CdZnSeS (P3m1), (10-10) face, terminated by ZnS over CdSe, from the bulk band edges
functional: HSE
surface electron affinity: 4.36 eV